{"compound": "Li3SnV4O12", "space_group": "P1", "method": "r2SCAN+U", "theoretical band gap with spin-orbit coupling [eV]": 0.99}
{"compound": "TlCu3S2", "space_group": "P-3m1", "system": "temperature: 900, carriers: holes, doping: 19", "method": "r2SCAN's bands with HSE06's correction to the gap (with spin-orbit coupling)", "theoretical band gap with spin-orbit coupling [eV]": 1.67}